Mn in Ru
functional: DFT-r2SCAN
stacking-fault energy slope: -16.922 mJ/m² per at.%
γ$_{SFE}$ (pure host metal): 702.062 mJ/m²
solute misfit volume: -0.352 Å3

Al-doped Ru
functional: DFT-r2SCAN
stacking-fault energy slope: -33.702 mJ/m² per at.%
γ$_{SFE}$ (pure host metal): 702.062 mJ/m²
solute misfit volume: 0.662 Å3